DFT results

Sc substituting for Nb in Ba3SrNb2O9 (space group P-3m1) (1 in 4) was studied in WC, where its net spin moment of the cell equals 1.994 μB and its largest spin moment on one atom equals 0.377 μB.

Within r2SCAN, triclinic Ni7CoSi8 (space group P-1, #2) is found to have an electrons per atom (filled shells, Co 3d) of 8.1, a band centre from the Fermi level (filled shells, Co 3d) of -2.31 eV, an electrons per atom (filled shells, Ni 3d) of 8.9, a band centre from the Fermi level (filled shells, Ni 3d) of -3.03 eV, an electrons per atom (filled shells, Si 3p) of 2.9 and a band centre from the Fermi level (filled shells, Si 3p) of -4.70 eV.

monoclinic TiNaKO3 (space group C2/c, #15) (600 K) was studied in r2SCAN, where its lattice thermal conductivity (a) equals 1.7 W/(m K), its lattice thermal conductivity (b) equals 1.6 W/(m K) and its lattice thermal conductivity (c) equals 3.3 W/(m K).

Within PET-OMat-S (machine-learned potential), orthorhombic PdPt2Ta (space group Pmmn, #59) is found to have a volume of 16 Å³ per atom.

Within r2SCAN, tetragonal Pt4PdNi4 (space group I4/mmm, #139) is found to have a sizes of spin moments (with spin-orbit coupling, Ni) of 0.99 μB, a sizes of spin moments (with spin-orbit coupling, Pd) of 0.34 μB, a sizes of spin moments (with spin-orbit coupling, Pt) of 0.35 μB and a net spin moment (with spin-orbit coupling) of 5.38 μB per formula unit.

Within r2SCAN with HSE06 band edges, Al incorporated on the Zn sublattice (Al_Zn) in minrecordite (CaZnC2O6) (at the chemical potential limit most favorable to the defect) (remark: further charges may be stable) is found to have a formation energy with Fermi level at valence band top (charge +1) of -2.82 eV and a formation energy with Fermi level at valence band top (charge -1) of 7.88 eV.

Within r2SCAN+rVV10, a (33-1)-oriented surface of monoclinic Ag2GeTe3 (space group Cc, #9) (remark: may be polar) is found to have a surface energy of 0.4 J/m².

Within r2SCAN, cubic TiHfCaSrO6 (space group F-43m, #216) is found to have a field gradient Vzz (Sr) of 0.00 ×10²¹ V/m², a field gradient Vzz (Ca) of 0.00 ×10²¹ V/m², a field gradient Vzz (Hf) of 0.00 ×10²¹ V/m², a field gradient Vzz (Ti) of 0.00 ×10²¹ V/m², a field gradient Vzz (O) of 0.83 ×10²¹ V/m² and a field gradient's asymmetry (O) of 0.03.

monoclinic Ga2Au6Cu (space group C2/m, #12) was studied in r2SCAN, where its field gradient Vzz (Cu) equals -2.28 ×10²¹ V/m², its field gradient's asymmetry (Cu) equals 0.01, its quadrupole coupling size (Cu) equals 12.1 MHz, its highest NQR line (Cu) equals 6.06 MHz, its field gradient Vzz (Ga) equals -3.76 ×10²¹ V/m² and its field gradient's asymmetry (Ga) equals 0.78.

Within r2SCAN, Ca2OTe (space group P4/nmm) is found to have a gap slope with pressure of -44.7 meV/GPa, a calculated gap slope with log volume of 2.50 eV, a calculated least direct gap slope with log volume of 2.55 eV and a hydrostatic bulk modulus of 55.8 GPa.

Within r2SCAN+rVV10 with HSE06 band edges, Li on Zn's site in ZnSnSb2 (space group I-42d) (in the growth that favours it most) is found to have a formation energy with Fermi level at valence band top (charge 0) of 0.70 eV and a formation energy with Fermi level at valence band top (charge -1) of 0.71 eV.

ZrFeGa5 (space group P4/mmm) was studied in r2SCAN, where its shear modulus equals 60.7 GPa, its Young's modulus equals 153 GPa, its Poisson ratio equals 0.26, its density equals 7.28 g/cm³, its hydrostatic bulk modulus equals 106 GPa and its universal anisotropy index equals 0.12.